Simulation summary

Sr2Ga2Ge3 (Cmcm) by r²SCAN => real relative permittivity (n² − k²) at 633 nm -0.98, imaginary part of the dielectric function at 633 nm 20